Calculated properties

Within r2SCAN meta-GGA, Rh₃PtGa₂ in P2/m is found to have an unscreened Drude plasma frequency ħω_p of 5.03 eV, a smallest principal Drude plasma energy ħω_p of 4.22 eV, a lowest volume plasmon energy Ep of 21.14 eV, a −ε′/ε″ (633 nm) of 0.18, a solar absorptance at zero transmittance of 35 % and a luminous transmittance of a 10 nm thick film of 21 %.
Within r2SCAN meta-GGA, NiCuSn₂ in P2₁/m is found to have an unscreened Drude plasma frequency ħω_p of 6.09 eV, a smallest principal Drude plasma energy ħω_p of 5.10 eV, a lowest volume plasmon energy Ep of 14.99 eV, a −ε′/ε″ (633 nm) of 0.37, a solar absorptance at zero transmittance of 30 % and a luminous transmittance of a 10 nm thick film of 18 %.
Within r2SCAN+rVV10, Ba₂PdS₃ in Immm is found to have an unscreened Drude plasma frequency ħω_p of 1.45 eV, a smallest principal Drude plasma energy ħω_p of 0.44 eV, a lowest volume plasmon energy Ep of 11.22 eV, an interband absorption onset energy of 0.56 eV, a solar absorptance at zero transmittance of 77 % and a luminous transmittance of a 10 nm thick film of 73 %.
Within r2SCAN meta-GGA, Mg₃CuAu₄ in P4/mmm is found to have an unscreened Drude plasma frequency ħω_p of 7.88 eV, a smallest principal Drude plasma energy ħω_p of 7.42 eV, a −ε′/ε″ (633 nm) of 2.1, a solar absorptance at zero transmittance of 16 %, a luminous transmittance of a 10 nm thick film of 29 % and a spectral extent of optical hyperbolicity of 0.00 eV.